{"compound": "B2 TiRh", "space_group": "Pm3̄m, #221", "system": "(100) surface, terminated by a half layer of Rh, with Ti beneath", "method": "r2SCAN", "tensile surface stress τ averaged over in-plane directions [N/m]": 1.8}
{"compound": "W₃P", "space_group": "I4̄2m, #121", "system": "(110) surface, W-terminated, with 2 W beneath", "method": "r2SCAN", "tensile surface stress τ averaged over in-plane directions [N/m]": 0.9}
{"compound": "full-Heusler Ni₂NbGa", "system": "(100) surface, terminated by a half layer of Ni, with NbGa beneath", "method": "r2SCAN", "tensile surface stress τ averaged over in-plane directions [N/m]": 2.7}
{"compound": "CrB4", "space_group": "Pnnm", "system": "(100) surface, ending in half a plane of Cr over B", "method": "r2SCAN", "tensile surface stress τ averaged over in-plane directions [N/m]": 1.2}